Simulation summary

When PtNi3Al4 [Im-3m] is calculated with MACE-MPA-0 (machine-learned potential), the shear modulus (Hill average) is 45.90 GPa, the Young's modulus (Hill average) is 126.6 GPa, the elastic constant C11 is 190.3 GPa, the elastic constant C12 is 167.5 GPa, the elastic constant C44 is 104.5 GPa and the Poisson's ratio (Hill average) is 0.380. We ran DFT-r2SCAN on tetragonal Nb<sub>4</sub>VMo<sub>5</sub> [P4/mmm] and found that its interband ε2 (0.5 eV) is 56, its interband ε2 (0.75 eV) is 35, its interband ε2 (1 eV) is 30, its interband ε2 (1.25 eV) is 31, its interband ε2 (1.5 eV) is 29 and its interband ε2 (2 eV) is 22. When tetragonal Au<sub>5</sub>ZnBi [P4/mmm] is calculated with DFT-r2SCAN, the states at the Fermi level per eV per atom of its element (Au 5d) is 0.080, the states at the Fermi level per eV per atom of its element (Zn 3d) is 0.003, the states at the Fermi level per eV per atom of its element (Bi 6s) is 0.014 and the states at the Fermi level per eV per atom of its element (Bi 6p) is 0.55. We ran DFT (LDA) on hexagonal BaCd<sub>5</sub> [P6/mmm] (in the BaAg<sub>5</sub> lattice) (remark: doubtful) and found that its density of states within about 0.2 eV of the Fermi level is 0.347 states/eV per atom. When orthorhombic LiCuSbO<sub>4</sub> [Imma] is calculated with r2SCAN+U, the sizes of spin moments (with spin-orbit coupling, Cu) is 0.70 μB and the net spin moment (with spin-orbit coupling) is 1.00 μB per formula unit. When the La<sub>Ba</sub> defect in monoclinic Ba<sub>2</sub>TiS<sub>4</sub> [P2<sub>1</sub>/m] (Wyckoff position 2e at (0.21, 0.25, 0.04)) is calculated with r2SCAN+rVV10 with HSE06 band edges (remark: further charges may be stable), the unpaired electrons (charge +1) is 0.00 and the unpaired electrons (charge 0) is 1. We ran r2SCAN+rVV10 on orthorhombic Sr<sub>3</sub>NbAs<sub>3</sub>O [Pnma] and found that its mean electron effective mass is 0.97 electron masses. When tetragonal TiTaWRu [P4mm] is calculated with DFT-r2SCAN, the mean Bader charge (Ti) is 1.31 e, the mean Bader charge (Ta) is 0.95 e, the mean Bader charge (W) is -0.94 e and the mean Bader charge (Ru) is -1.33 e. We ran r2SCAN+rVV10 on orthorhombic TlIO<sub>2</sub>Cl<sub>2</sub> [Cmcm] and found that its energy above hull is 117 meV/atom, its cohesive energy is 2.57 eV/atom, its density is 4.76 g/cm³ and its formation energy with spin-orbit coupling is -0.509 eV/atom. We ran DFT-r2SCAN on tetragonal TiNiPt<sub>2</sub> [I4/mmm] and found that its quadrupole coupling size (Ni) is 18.7 MHz and its highest NQR line (Ni) is 9.34 MHz. When tetragonal RhSn<sub>2</sub> [I4/mcm] (biaxially strained by +1% in the (001) plane) is calculated with DFT-r2SCAN (remark: doubtful), the energy relative to the unstrained cell is 2.637 meV/atom. We ran PET-OMAD-S+D3(BJ) (machine-learned potential) on monoclinic Sc<sub>6</sub>YInAl<sub>4</sub>N<sub>12</sub> [Cm] and found that its shear modulus (Hill average) is 46.12 GPa, its Young's modulus (Hill average) is 125.9 GPa, its Poisson's ratio (Hill average) is 0.365, its longitudinal speed of sound in a polycrystal is 7.360 km/s, its transverse speed of sound in a polycrystal is 3.393 km/s and its elastic Debye temperature is 484.7 K. When trigonal Ce<sub>2</sub>S<sub>2</sub>Te [P-3m1] is calculated with DFT-PBEsol, the density is 5.775 g/cm³, the mean distance to the nearest neighbour is 2.850 Å, the lattice constant a is 4.568 Å, the lattice constant c is 7.510 Å and the mean distance from the Ce site to its 4 nearest neighbours is 2.754 Å. We ran HSE03 on Pd2Tl3 [P-3m1] and found that its lowest optical phonon at the zone centre (negative if imaginary) is 58.63 cm⁻¹. When tetragonal BaAgAuSb<sub>2</sub> [I-4m2] is calculated with r2SCAN+rVV10, the electrons per atom (filled shells, Sb 5s) is 1.7, the band centre from the Fermi level (filled shells, Sb 5s) is -10.06 eV, the electrons per atom (filled shells, Sb 5p) is 4.0 and the band centre from the Fermi level (filled shells, Sb 5p) is -3.58 eV. We ran r2SCAN+U+rVV10 on the (110) facet of tetragonal FeAs<sub>2</sub>O<sub>4</sub> [P4<sub>2</sub>/mbc] and found that its surface ionization energy is 5.83 eV.